Calculated properties

When Mg3In2Cl8 (P-3m1) is calculated with r2SCAN+rVV10, the unit-cell volume (Z = 2) is 701.0 Å³.
When monoclinic Ba3 N3 Rb1 Te3 (P21/m, no. 11) is calculated with DFT-r2SCAN, the unit-cell volume is 692.0 Å³ and the number of atoms in the cell is 20.
When CaMnGe (P4/nmm) is calculated with DFT-r2SCAN, the unit-cell volume is 128.2 Å³ and the number of atoms in the cell is 6.
When MoZr3Nb2N6 (P-6m2) is calculated with DFT-r2SCAN, the unit-cell volume (Z = 1) is 134.1 Å³ and the volume per atom is 11.17 Å³.